## rhombohedral Sc2LiCl6 [R3, No. 146]
r²SCAN shifted to the HSE06 gap results
refractive index at 589 nm (across c): 1.92
refractive index at 589 nm (along c): 3.16

## monoclinic CsCrO4H [P2_1/c, No. 14]
r²SCAN shifted to the HSE06 gap results
refractive index at 589 nm (at 28° from c): 1.79
refractive index at 589 nm (at 48° from a): 1.89
refractive index at 589 nm (along b): 1.90

## monoclinic HgBiK2O4 [C2, No. 5]
r²SCAN shifted to the HSE06 gap results
refractive index at 589 nm (along b): 2.32
refractive index at 589 nm (at 8° from c): 2.84
refractive index at 589 nm (nearly perpendicular to the bc plane): 2.94

## monoclinic VPaKO5 [C2/c, No. 15]
r²SCAN shifted to the HSE06 gap results
refractive index at 589 nm (at 11° from c): 2.03
refractive index at 589 nm (at 13° from a): 2.25
refractive index at 589 nm (along b): 2.36

## Tl2MnPa2S6 [C2/m]
r²SCAN+rVV10 shifted to the HSE06 gap results
refractive index at 589 nm (at 5° from c): 2.42
refractive index at 589 nm (along b): 2.77
refractive index at 589 nm (nearly perpendicular to the bc plane): 2.80

## monoclinic TlKRb2I4 [P2/m, No. 10]
r²SCAN shifted to the HSE06 gap+SOC results
refractive index at 589 nm (nearly perpendicular to the bc plane): 1.93
refractive index at 589 nm (at 3° from c): 1.94
refractive index at 589 nm (along b): 1.95

## tetragonal ScLiF4 [I4_1/a, No. 88]
r²SCAN shifted to the HSE06 gap results
refractive index at 589 nm (across c): 1.53
refractive index at 589 nm (along c): 1.54

## rhombohedral In3PtK3O8 [R-3m, No. 166]
r²SCAN shifted to the HSE06 gap results
refractive index at 589 nm (across c): 2.04
refractive index at 589 nm (along c): 1.87